When C7Ge5Si2 (R3m) is calculated with rev-vdW-DF2, the unit cell volume (hexagonal axes, Z = 3) is 508.3 Å³.